First-principles data

trigonal V<sub>4</sub>CAs<sub>2</sub>N in P-3m1, #164 by r²SCAN -> unscreened free-carrier plasma energy ħω_p 3.25 eV, smallest principal value of unscreened ħω_p 3.13 eV, position of the lowest plasmon resonance 21.95 eV, localized surface plasmon resonance quality factor −ε<sub>1</sub>/ε<sub>2</sub> at 633 nm 0.06, solar absorptivity of the opaque material 42 %, daylight transmission at 10 nm thickness 24 %